Calculated properties

crystal & symmetry & method & result \\
\hline
monoclinic InCrF4 & C2/m & r2SCAN+U+rVV10 & volume of the conventional unit cell (24 atoms) 383.5 Å³ \\
tetragonal Zr2Ni2Sn & P4/mbm & r²SCAN & unit-cell volume 170.8 Å³; number of atoms in the cell 10; volume per atom 17.08 Å³ \\
TeTiO4 & Cmmm & GGA-PBEsol & unit cell volume (Z = 2) 146.2 Å³ \\
tetragonal Ti3Mo2Co & P4/mmm & SevenNet-0 (machine-learned potential) & volume of the conventional unit cell (Z = 1) 90.28 Å³ \\
Pd2InSn & P4/mmm & HSE & volume of the conventional unit cell 148.9 Å³; number of formula units Z 2 \\
tetragonal CsAgO & I4/mmm & PBE+D3(BJ) & conventional cell volume 644.1 Å³; number of formula units Z 8 \\
NbNiGe & P63mc & GGA-PBEsol & unit-cell volume (Z = 2) 84.86 Å³; volume per atom 14.14 Å³ \\
tetragonal LaMn2Al2 & I4/mmm & r²SCAN & unit-cell volume (10 atoms) 211.3 Å³ \\
Cr3Si-type Nb3Rh & - & GGA-PBEsol & unit-cell volume (Z = 2) 133.3 Å³ \\
monoclinic TiPdNi2Si4 & Pm & GGA-PBEsol & unit-cell volume 105.7 Å³; number of atoms in the cell 8 \\
tetragonal CdZn3Se4 & P-4m2 & SCAN+rVV10 & unit cell volume 190.5 Å³; number of formula units Z 1; volume per atom 23.81 Å³ \\
ScTi3Mo2C6 & R-3m & r²SCAN & volume of the conventional unit cell (hexagonal axes) 375.1 Å³; number of formula units Z 3 \\
tetragonal Mg2SSe & I-42d & PET-OMAD-S (machine-learned potential) & volume of the unit cell 388.3 Å³; number of formula units Z 4 \\
hexagonal MnFeGe & P-62m & r²SCAN & unit cell volume (Z = 3) 118.1 Å³ \\
Y7Zr8IrN16 & P-1 & r²SCAN & volume of the unit cell (Z = 1) 417.3 Å³; volume per atom 13.04 Å³ \\
rhombohedral HfW2Si2C5 & R3m & PET-OMAD-S (machine-learned potential) & unit cell volume (hexagonal axes, Z = 3) 369.9 Å³ \\